Computed values

With PET-OMAD-S (machine-learned potential), we obtain for a Cd-on-In substitution (CdIn) in AuCu4In (F-43m, #216) (1 out of 4) a substitution energy of 0.09 eV.

Calculations on a random mixed crystal of CaNi0.5Fe0.5Si2O6 (C2/c, #15) with r²SCAN+U yield an average sphere-integrated spin moment magnitude per Fe atom of 3.45 μ_B and an average sphere-integrated spin moment magnitude per Ni atom of 1.73 μ_B.